Computed values

r2SCAN+rVV10 predicts that the monoclinic Pt$_3$Si(11$\bar{1}$)/orthorhombic InSbS$_3$(001) interface (remark: this method failed a lab check: work of separation) has a work of separation of 1.08 J/m². r2SCAN+rVV10 gives the cubic Nb$_3$Ge(110)/c-BN(110) interface (remark: this method failed a lab check: work of separation) a work of separation of 2.55 J/m². r2SCAN+rVV10 gives the trigonal Ge$_2$Sb$_2$Te$_5$(0001)/monoclinic As$_2$S$_3$(010) interface a work of separation of 0.262 J/m², a shortest distance across of 3.40 Å and an interface dipole of -0.134 eV. r2SCAN+rVV10 gives the orthorhombic RuB$_2$(110)/rhombohedral AlF$_3$(11$\bar{2}$0) interface (remark: this method failed a lab check: work of separation) a work of separation of 0.469 J/m². r2SCAN+rVV10 predicts that the cubic LaNi$_2$(100)/tetragonal Fe$_2$B(001) interface has a work of separation of 3.84 J/m², a shortest distance across of 2.00 Å and a contact potential of -2.01 eV. r2SCAN+rVV10 predicts that the rhombohedral B(01$\bar{1}$2)/trirutile Bi$_2$MgO$_6$(100) interface has a work of separation of 5.11 J/m² and a shortest distance across of 1.37 Å. r2SCAN+rVV10 gives the tetragonal BaNb$_4$O$_6$(100)/rhombohedral RbTmO$_2$(0001) interface (remark: this method failed a lab check: work of separation) a work of separation of 0.25 J/m². r2SCAN+rVV10 predicts that the cubic AlAs(110)/rhombohedral CuGaO$_2$(01$\bar{1}$2) interface has a work of separation of 0.816 J/m², a shortest distance across of 1.79 Å and an interface dipole of 0.381 eV.